First-principles data

Calculations on ScSbGa2O6 (Pcc2) with r²SCAN yield a unit cell volume of 253.4 Å³ and a number of atoms in the cell of 20. With r²SCAN, we obtain for W5Ta (Cmmm) a unit cell volume of 194.2 Å³ and a number of atoms in the cell of 12. Calculations on TlK2Cl3 (Immm) with rVV10+SOC yield a unit cell volume (12 atoms) of 373.7 Å³. Calculations on Sn2CuAu (P-3m1) with PET-MAD-S 1.6 (machine-learned potential) yield a unit cell volume (4 atoms) of 82.88 Å³ and a volume per atom of 20.72 Å³. With DFT-LDA, we obtain for TiSi3O8 (R3m) a unit cell volume (hexagonal axes) of 655.3 Å³ and a number of formula units Z of 3. With r²SCAN, we obtain for α-Al2BaGe2 a unit cell volume of 482.2 Å³, a number of formula units Z of 4 and a volume per atom of 24.11 Å³. Calculations on Ag2RhSrF8 (I-4m2) with GGA-PBEsol yield a unit cell volume of 322.9 Å³, a number of formula units Z of 2 and a volume per atom of 13.45 Å³. Calculations on Rh6V5Ge (Immm) with r²SCAN yield a unit cell volume of 326.4 Å³ and a number of formula units Z of 2. Calculations on CsCl-type VMn with r²SCAN yield a unit cell volume (2 atoms) of 23.30 Å³ and a volume per atom of 11.65 Å³. Calculations on Fe3Si2 (R-3m) with OFR2 yield a unit cell volume (hexagonal axes, 30 atoms) of 366.2 Å³. With rVV10, we obtain for InSe (R-3m) a unit cell volume (hexagonal axes) of 372.4 Å³ and a number of atoms in the cell of 12. Calculations on K2ZrRuO6 (Fm-3m) with GGA-PBEsol yield a unit cell volume (Z = 4) of 505.7 Å³.